Calculated properties

ScInN2 (space group R-3m, #166); SevenNet-0+D3(BJ) (machine-learned potential); volume of the conventional unit cell (hexagonal axes) 141.9 Å³; number of formula units Z 3
stannite Cu2HgSnSe4 (space group I-42m, #121); SevenNet-l3i5+D3(BJ) (machine-learned potential); unit cell volume 392.1 Å³; number of formula units Z 2
D022 VNi3 (space group I4/mmm); MEAM (force field); unit cell volume 95.99 Å³; number of atoms in the cell 8
NbFeSb (space group F-43m); DFT (r2SCAN); unit cell volume (12 atoms) 208.0 Å³
BaHfP2 (space group R-3m, #166); DFT (PBEsol); cell volume V (hexagonal axes) 282.3 Å³; number of atoms in the cell 12
rutile titania; r2SCAN-L; unit cell volume 62.86 Å³; number of atoms in the cell 6; volume per atom 10.48 Å³
LiAgSe (space group F-43m, #216); rSCAN; unit cell volume (12 atoms) 242.2 Å³
Sr13Ca2 (space group P-1, #2); DFT (r2SCAN); volume of the conventional unit cell 821.2 Å³; number of atoms in the cell 15
Zr2O3Se (space group Pmm2); DFT (PBE); unit-cell volume 219.8 Å³; number of formula units Z 2
LAO (space group Imma, #74); rev-vdW-DF2; volume of the conventional unit cell 221.4 Å³; number of atoms in the cell 20
PdNi4Cu4 (space group I4/mmm, #139); DFT (r2SCAN); unit cell volume (18 atoms) 206.1 Å³
bismuth antimonide (space group R3m, #160); PBE+D3(BJ); unit cell volume (hexagonal axes) 193.6 Å³; number of formula units Z 3; volume per atom 32.27 Å³
Cs2GdInO4 (space group P2_1, #4); DFT (r2SCAN); volume of the conventional unit cell (Z = 2) 360.8 Å³
V3Pt5 (space group P4/mmm); DFT (r2SCAN); cell volume (Z = 1) 114.7 Å³
Cu2InAlO4 (space group R-3m); DFT (PBEsol); unit cell volume (hexagonal axes) 280.5 Å³; number of atoms in the cell 24; volume per atom 11.69 Å³
Mg2Sn3O8 (space group P6_3mc, #186); DFT (r2SCAN); volume of the unit cell 314.6 Å³; number of formula units Z 2